Calculated properties

formula; space group; theory; total spin magnetisation (μ₀M_spin) [T]; expt.
Mn5Rh; Cmmm; r2SCAN with spin–orbit coupling; 0.45; -
VHBr4; C2/c; r2SCAN with spin–orbit coupling; 0.14; -
orthorhombic Ni5Pd2; Ibam; r2SCAN with spin–orbit coupling; 0.61; -
orthorhombic CrFe3B2; Fmm2; r2SCAN with spin–orbit coupling; 1.54; -
MnPt6Ga; P4/mmm; r2SCAN with spin–orbit coupling; 0.47; -
orthorhombic MnNi3; Pmmn; r2SCAN with spin–orbit coupling; 1.46; MnNi3 (Pm-3m): saturation magnetisation = 1.13 T (aged for maximum atomic ordering, approximate value)
orthorhombic Fe3Co; Cmcm; r2SCAN with spin–orbit coupling; 2.48; Fe3Co (phase not stated): saturation magnetisation = 2.504 T (298 K)
LiBaFeF6; P312; r2SCAN with spin–orbit coupling; 0.44; -
Co5Ni6Pd; Cmmm; r2SCAN with spin–orbit coupling; 1.28; -
monoclinic CuNiS4; C2/c; r2SCAN with spin–orbit coupling; 0.09; -
tetragonal Sr2MnPt3Sn4; P-4m2; r2SCAN with spin–orbit coupling; 0.19; -
monoclinic Fe2Ni8Si; C2/m; r2SCAN with spin–orbit coupling; 1.00; -
CrRhAs2; Pmc21; r2SCAN with spin–orbit coupling; 0.45; -
orthorhombic Fe3Pt4Ga; Pmmm; r2SCAN with spin–orbit coupling; 1.11; -
rhombohedral GaVF6; R-3; r2SCAN with spin–orbit coupling; 0.24; -
Fe4Pd4Pt; I4/mmm; r2SCAN with spin–orbit coupling; 1.35; -
tetragonal ScHf5Fe4; P4/mmm; r2SCAN with spin–orbit coupling; 0.23; -
Mg2CrSbO6; P21/m; r2SCAN with spin–orbit coupling; 0.34; -
tetragonal CrZn8; I4/mmm; r2SCAN with spin–orbit coupling; 0.33; -
Y2MnRu5B2; P4/mbm; r2SCAN with spin–orbit coupling; 0.18; -
orthorhombic Fe5NiPt2; Pbam; r2SCAN with spin–orbit coupling; 1.85; -
monoclinic MnNi8Al2; C2/m; r2SCAN with spin–orbit coupling; 0.65; -
tetragonal Ni15CuSn4; P4/mmm; r2SCAN with spin–orbit coupling; 0.15; -
rhombohedral Ce2Fe17H3; R-3m; r2SCAN with spin–orbit coupling; 1.75; -
triclinic C20H14MnO10; P-1; r2SCAN with spin–orbit coupling; 0.14; -
triclinic Ni3Pt2; P-1; r2SCAN with spin–orbit coupling; 0.59; -
Mn2Ni5Sn; Pbam; r2SCAN with spin–orbit coupling; 1.20; -
monoclinic MnH2I2; C2/m; r2SCAN with spin–orbit coupling; 0.44; -
tetragonal LaNiIrGe2; I-4m2; r2SCAN with spin–orbit coupling; 0.11; -
tetragonal Ag3F4; I-42d; r2SCAN with spin–orbit coupling; 0.12; -
tetragonal TiFeRhPt; I-4m2; r2SCAN with spin–orbit coupling; 0.63; -
monoclinic La3Co4Al2; C2/m; r2SCAN with spin–orbit coupling; 0.34; -